## SrMg2In2 (#139)
r2SCAN+rVV10 results
total magnetic moment: 0.00 μB per formula unit